Computed values

| Compound | Symmetry | Functional | Average Bader charge of Tl [e] | Average Bader charge of Bi [e] | Average Bader charge of As [e] | Average Bader charge of Te [e] |
|---|---|---|---|---|---|---|
| monoclinic BiTl2AsTe4 | P2/m | r2SCAN+rVV10 | 0.43 | 0.79 | 0.29 | -0.48 |